Ga₂N₃Y [P3m1, No. 156] by GW (G₀W₀@PBE) → calculated smallest direct gap 2.254 eV
cubic ClCsO₄ by GW (G₀W₀@PBE) → calculated smallest direct gap 8.666 eV